With r2SCAN+rVV10, we obtain for RuO2(100)/cubic C(110) a shortest nearest-neighbor distance across the interface of 1.35 Å.
With HSE03, we obtain for Hf4N (Pm-3m) an atomic volume of 18.3 Å3/atom.
With DFT (r2SCAN), we obtain for Gd3AuO6 (P-1) an rms atomic displacement of gadolinium per Cartesian direction at 0 K of 0.033 Å, an rms atomic displacement of gold per Cartesian direction at 0 K of 0.028 Å and an rms atomic displacement of oxygen per Cartesian direction at 0 K of 0.056 Å.
Calculations on V3Co3Ga2 (Pn-3m, cubic) with DFT (r2SCAN) yield an intensity reflection coefficient at 450 nm of 57 %, an intensity reflection coefficient at 550 nm of 64 %, an intensity reflection coefficient at 633 nm of 63 % and an intensity reflection coefficient at 650 nm of 62 %.
Calculations on PaPuO4 (I41/amd, tetragonal) with DFT (r2SCAN) yield an effective mass of electrons of 3.10 m₀.
Calculations on ScZrAg (C2/m, monoclinic) with DFT (r2SCAN) yield a Sc 3d orbital occupancy per atom of 1.8, a Sc 3d-band center vs. EF (occupied states) of -1.31 eV, a Zr 4d orbital occupancy per atom of 3.2, a Zr 4d-band center vs. EF (occupied states) of -1.25 eV, an Ag 4d orbital occupancy per atom of 9.8 and an Ag 4d-band center vs. EF (occupied states) of -5.17 eV.
With r2SCAN with HSE06 band edges, we obtain for O vacancy in monoclinic ZrO2 (P21/c) (site 4e at 0.43 0.17 0.66, in the growth that favours it most) (remark: further charges may be stable) an energy of defect formation with the Fermi level at the gap centre of -1.32 eV.
With DFT (r2SCAN), we obtain for KZn2AsH2 (P21/m, monoclinic) a density-of-states mass of conduction electrons of 1.5 m₀, an effective density of states for electrons at room temperature of 4.8e+19 cm^-3, an E_CB2 − E_CB1 of 0.59 eV, a mh of 1.4 m₀, a m*_DOS,h of 2.2 m₀ and a 300 K effective density of valence-band states NV of 8e+19 cm^-3.